Simulation summary

DFT-HSE06 run on CsCeSe₂O₈ [P3̄] finished: theoretical bandgap energy = 3.97 eV
DFT-HSE06 run on LiVO₈I₂ [P2₁/c] finished: theoretical bandgap energy = 4.18 eV